Zr$_6$RuPd [I4/mmm]
functional: r2SCAN
⟨V$_{Bader}$⟩(Zr): 19.3 Å³
⟨V$_{Bader}$⟩(Ru): 24.4 Å³
⟨V$_{Bader}$⟩(Pd): 22.3 Å³

CeBeSc$_2$N$_4$ [Cmcm]
functional: r2SCAN
⟨V$_{Bader}$⟩(Ce): 15.8 Å³
⟨V$_{Bader}$⟩(Be): 1.6 Å³
⟨V$_{Bader}$⟩(Sc): 8.5 Å³
⟨V$_{Bader}$⟩(N): 13.9 Å³

SrIrPdGaSn [P4/nmm]
functional: r2SCAN
⟨V$_{Bader}$⟩(Sr): 18.3 Å³
⟨V$_{Bader}$⟩(Ir): 23.8 Å³
⟨V$_{Bader}$⟩(Pd): 24.7 Å³
⟨V$_{Bader}$⟩(Ga): 14.9 Å³
⟨V$_{Bader}$⟩(Sn): 23.1 Å³

YMgPdCu [F-43m]
functional: r2SCAN
⟨V$_{Bader}$⟩(Y): 15.0 Å³
⟨V$_{Bader}$⟩(Mg): 6.6 Å³
⟨V$_{Bader}$⟩(Pd): 29.5 Å³
⟨V$_{Bader}$⟩(Cu): 23.4 Å³

BiIn$_2$GaS$_6$ [P2$_1$/m]
functional: r²SCAN+rVV10
⟨V$_{Bader}$⟩(Bi): 22.4 Å³
⟨V$_{Bader}$⟩(In): 15.0 Å³
⟨V$_{Bader}$⟩(Ga): 12.9 Å³
⟨V$_{Bader}$⟩(S): 27.5 Å³

Hf2CuZn [Amm2]
functional: r2SCAN
⟨V$_{Bader}$⟩(Hf): 16.6 Å³
⟨V$_{Bader}$⟩(Cu): 18.4 Å³
⟨V$_{Bader}$⟩(Zn): 18.5 Å³

Ca$_3$S$_2$Cl$_2$ [C2/m]
functional: r²SCAN+rVV10
⟨V$_{Bader}$⟩(Ca): 13.3 Å³
⟨V$_{Bader}$⟩(S): 36.2 Å³
⟨V$_{Bader}$⟩(Cl): 33.5 Å³

ZnBe$_3$O$_4$ [I-42m]
functional: r2SCAN
⟨V$_{Bader}$⟩(Zn): 9.2 Å³
⟨V$_{Bader}$⟩(Be): 1.4 Å³
⟨V$_{Bader}$⟩(O): 12.5 Å³

zirconium nitride bromide [Pmmn]
functional: r²SCAN+rVV10
⟨V$_{Bader}$⟩(Zr): 11.7 Å³
⟨V$_{Bader}$⟩(N): 15.3 Å³
⟨V$_{Bader}$⟩(Br): 37.4 Å³

Mo$_2$Ir$_2$PtB$_5$ [Imm2]
functional: r2SCAN
⟨V$_{Bader}$⟩(Mo): 11.7 Å³
⟨V$_{Bader}$⟩(Ir): 16.3 Å³
⟨V$_{Bader}$⟩(Pt): 17.1 Å³
⟨V$_{Bader}$⟩(B): 6.8 Å³

V$_3$As$_2$O$_9$ [P4bm]
functional: r²SCAN+U+rVV10
⟨V$_{Bader}$⟩(V): 7.5 Å³
⟨V$_{Bader}$⟩(As): 15.0 Å³
⟨V$_{Bader}$⟩(O): 13.2 Å³

MgPdAl$_3$ [Pnma]
functional: r2SCAN
⟨V$_{Bader}$⟩(Mg): 7.4 Å³
⟨V$_{Bader}$⟩(Pd): 34.7 Å³
⟨V$_{Bader}$⟩(Al): 15.3 Å³